| crystal | symmetry | functional | surface semilocal electron affinity [eV] | surface semilocal ionisation energy [eV] |
|---|---|---|---|---|
| inverse trirutile Cr2TeO6(110) | - | r2SCAN+U+rVV10 | 5.12 | 7.27 |
| nickel stannate(0001) | R-3, no. 148 | r2SCAN+U+rVV10 | 3.60 | 6.00 |